Calculations on MnCo4Al5 in P4/mmm with r2SCAN meta-GGA yield a n(Mn 3d) per atom summed over filled states of 5.9, a normalized first moment of the occupied Mn 3d projected density of states about E_F of -2.38 eV, a n(Co 3d) per atom summed over filled states of 8.1, a normalized first moment of the occupied Co 3d projected density of states about E_F of -1.95 eV, a n(Al 3p) per atom summed over filled states of 2.3 and a normalized first moment of the occupied Al 3p projected density of states about E_F of -4.28 eV.

Calculations on electrons in the conduction band of double perovskite Sr2NdTaO6 with HSE06 hybrid DFT yield a peak τ-scaled power factor σS²/τ at 300 K under the constraint abs(S) ≥ 100 μV K⁻¹ of 4.2 ×10¹⁰ W/(m K² s).

Calculations on Cd2Mn3O8 in C2/m with r2SCAN meta-GGA yield an incompressibility of 161 GPa.

Calculations on La2CP3 in Imm2 with DFT (PBEsol) yield a minimum optical phonon frequency ω_min at the Γ point (imaginary modes negative) of -246.1 cm⁻¹.

With r2SCAN+SOC, we obtain for electrons in the conduction band of SrPtGeO5 in C2/c (remark: The undoped crystal's own electrons and holes change the coefficient by 10 μV/K or more up to 10¹⁸ per cm³ at 600 K and up to 10¹⁹ at 900 K, and the second set's often at heavier doping and lower temperature too. Those values hang on the gap, and on giving electrons and holes the same relaxation time. r2SCAN usually makes a gap too narrow. HSE06 gives these bands a gap of 1.90 eV) a peak thermoelectric power factor per relaxation time at 300 K of 5.2 ×10¹⁰ W/(m K² s), a peak thermoelectric power factor per relaxation time at 600 K of 13 ×10¹⁰ W/(m K² s) and a peak thermoelectric power factor per relaxation time at 900 K of 22 ×10¹⁰ W/(m K² s).

Calculations on CrCd3 in Pm-3m with MACE-MPA-0 (machine-learned potential) (remark: not the ground state) yield a Hill-averaged shear modulus G_H of 23.48 GPa, a Hill Young's modulus E_H of 62.42 GPa, an elastic stiffness coefficient c11 of 82.26 GPa, an elastic stiffness coefficient c12 of 50.11 GPa, an elastic stiffness coefficient c44 of 30.28 GPa and an isotropic Poisson ratio (VRH) of 0.329.

With HSE06 hybrid DFT, we obtain for La2Te2S in Ibam a theoretical smallest valence-to-conduction band separation at the same k-point of 1.20 eV, a theoretical band-gap energy (incl. SOC) of 0.61 eV and a theoretical spin-orbit-corrected direct band-gap energy of 1.07 eV.

With HSE06 hybrid DFT, we obtain for a (001) slab of ordered ZnSnSb1.5As0.5 in C2 (outermost layer a half-occupied layer of Sb, subsurface Zn, from the bulk band edges) a surface EA of 4.16 eV.

With MACE-MPA-0 (machine-learned potential), we obtain for Al2Ga2Se3S2 in Cm a ΔH_f of -0.62 eV per atom.

With r2SCAN meta-GGA, we obtain for La2PtAuAl6 in P4mm a lanthanum 5d density of states at the Fermi energy per eV per lanthanum atom of 0.71, a lanthanum 4f density of states at the Fermi energy per eV per lanthanum atom of 0.084, a platinum 5d density of states at the Fermi energy per eV per platinum atom of 0.19, a gold 5d density of states at the Fermi energy per eV per gold atom of 0.060 and an aluminum 3p density of states at the Fermi energy per eV per aluminum atom of 0.29.

With HSE06 hybrid DFT, we obtain for RbZn4As3 in P4/mmm (same cell size and shape as KZn4As3) a ⟨d_NN⟩ of 2.656 angstrom and an average nearest-neighbor distance at the 20-coordinate Rb site of 3.913 angstrom.

With GFN1-xTB (tight binding), we obtain for Sn3Ge12Si in P3m1 an elastic stiffness coefficient c44 of 22.92 GPa, an isotropic Poisson ratio (VRH) of 0.331, an empirical Vickers hardness estimate of 3.798 GPa, a polycrystalline longitudinal sound velocity of 4.412 km/s, a speed of sound (shear waves, polycrystal) of 2.219 km/s and a Debye characteristic temperature from elastic data of 251.7 K.